{"compound": "Ba4PdIn3 (001)", "space_group": "Pmm2", "method": "the study of a molecule's splitting in DFT (r2SCAN, on a path from the gas that only a learned potential relaxed)", "remark": "on the first side of (001)", "r2SCAN E_act for surface dissociation of H2S (gas-phase initial state) [eV]": 0.00}